DD-RSH-CAM run on Mg2HgTe3 (Pnnm) finished: calculated electronic band gap from the dielectric-dependent range-separated hybrid DD-RSH-CAM = 2.44 eV